First-principles data

Compound & Symmetry & Functional & Result \\
\hline
Sn$_4$SiGe$_3$ & Cm & PET-MAD-S 1.6 (machine-learned potential) & volume 28.6 Å³ per atom \\
Y$_3$Co$_2$Au & P4/mmm & r2SCAN & mean Bader basin volume (Y) 15.8 Å³; mean Bader basin volume (Co) 23.9 Å³; mean Bader basin volume (Au) 29.1 Å³ \\
Cs3KSb2O5 & Cm & r2SCAN+rVV10 & electron density of states mass 2.7 m_e; effective density of conduction states at 300 K 1.1e+20 per cm³; distance to the next conduction band 0.32 eV; hole mass 4.0 m_e; hole density of states mass 7.8 m_e; effective density of valence states at 300 K 5.5e+20 per cm³ \\
Co$_2$NiGe & P4/mmm & r2SCAN & interband ε2 (3 eV) 15; interband ε2 (5 eV) 8.2 \\
Fr2SnAs2 & Ibam & r2SCAN+rVV10 & field gradient Vzz (Fr) 16.0 ×10²¹ V/m²; field gradient's asymmetry (Fr) 0.84; field gradient Vzz (Sn) -0.89 ×10²¹ V/m²; field gradient's asymmetry (Sn) 0.31; field gradient Vzz (As) -20.8 ×10²¹ V/m²; field gradient's asymmetry (As) 0.58 \\
FeNiGe & P2$_1$/m & r2SCAN & states at the Fermi level per eV per atom of its element (Fe 3d) 0.53; states at the Fermi level per eV per atom of its element (Ni 3d) 0.38; states at the Fermi level per eV per atom of its element (Ge 4s) 0.033; states at the Fermi level per eV per atom of its element (Ge 4p) 0.20 \\
CsRbKBi & F-43m & PBEsol & shear modulus (Hill average) 7.28 GPa; Young's modulus (Hill average) 18.13 GPa; elastic constant C11 17.62 GPa; elastic constant C12 9.01 GPa; elastic constant C44 10.34 GPa \\
Ca2TiReO6 & P21/m & r2SCAN+U & largest spin moment within a sphere 1.18 μB; best other order less best altermagnet -37 meV per magnetic atom \\